{"formula": "K3Li2PtF9", "sg": "P-3m1, no. 164", "xc": "r2SCAN shifted to the HSE06 gap", "ordinary refractive index at 589 nm": 1.53, "refractive index n_c at 589 nm": 1.55}
{"formula": "HgCrTeO6", "sg": "C2/c", "xc": "r2SCAN shifted to the HSE06 gap", "n at 589 nm along the indicatrix axis 22° from the crystallographic c axis": 2.07, "index of refraction at 23° to the b-axis for a wavelength of 589 nm": 2.21, "n(589 nm) at 35° from the a axis": 2.23}
{"formula": "Mg3MnBr8", "sg": "R-3m, no. 166", "xc": "r2SCAN+U+rVV10 shifted to the HSE06 gap", "ordinary refractive index at 589 nm": 1.90, "refractive index n_c at 589 nm": 1.86}
{"formula": "C8H14N4O4", "sg": "P-1, no. 2", "xc": "r2SCAN+rVV10 shifted to the HSE06 gap", "n at 589 nm along the indicatrix axis 38° from the crystallographic c axis": 1.48, "n(589 nm) at 48° from the a axis": 1.80, "index of refraction at 31° to the b-axis for a wavelength of 589 nm": 1.92}
{"formula": "CsPdGaF6", "sg": "P312", "xc": "r2SCAN shifted to the HSE06 gap", "ordinary refractive index at 589 nm": 1.49, "refractive index n_c at 589 nm": 1.46}
{"formula": "K4Tm3ScSe8", "sg": "R-3m", "xc": "r2SCAN+rVV10 shifted to the HSE06 gap", "ordinary refractive index at 589 nm": 2.52, "refractive index n_c at 589 nm": 2.33}
{"formula": "RuAl2", "sg": "Fddd", "xc": "r2SCAN shifted to the HSE06 gap", "refractive index along the a axis at 589 nm": 6.17, "n_b(589 nm)": 4.87, "refractive index n_c at 589 nm": 6.07}
{"formula": "Cs2RbBiCl6", "sg": "P21/c, no. 14", "xc": "r2SCAN+rVV10 shifted to the HSE06 gap", "n(589 nm) at 21° from the a axis": 1.78, "n at 589 nm along the indicatrix axis 13° from the crystallographic c axis": 1.78, "n_b(589 nm)": 1.79}
{"formula": "Cs2PaBr5F", "sg": "I4mm, no. 107", "xc": "r2SCAN+rVV10 shifted to the HSE06 gap", "ordinary refractive index at 589 nm": 1.73, "refractive index n_c at 589 nm": 1.70}
{"formula": "RbCrVI6", "sg": "P312, no. 149", "xc": "r2SCAN+U+rVV10 shifted to the HSE06 gap", "ordinary refractive index at 589 nm": 1.93, "refractive index n_c at 589 nm": 2.10}
{"formula": "KSrTiF6", "sg": "Imma", "xc": "r2SCAN+U shifted to the HSE06 gap", "refractive index along the a axis at 589 nm": 1.43, "n_b(589 nm)": 1.47, "refractive index n_c at 589 nm": 1.47}
{"formula": "BiP3O9", "sg": "P21/c", "xc": "r2SCAN shifted to the HSE06 gap+SOC", "n(589 nm) at 9° from the a axis": 1.76, "n_b(589 nm)": 1.77, "refractive index at 589 nm approximately along c*": 1.78}
{"formula": "C6H24Br2N4O2", "sg": "P21/c, no. 14", "xc": "r2SCAN+rVV10 shifted to the HSE06 gap", "n(589 nm) at 38° from the a axis": 1.62, "n_b(589 nm)": 1.65, "n at 589 nm along the indicatrix axis 40° from the crystallographic c axis": 1.67}
{"formula": "KNbSi2O7", "sg": "P4bm", "xc": "r2SCAN shifted to the HSE06 gap", "ordinary refractive index at 589 nm": 1.73, "refractive index n_c at 589 nm": 1.78}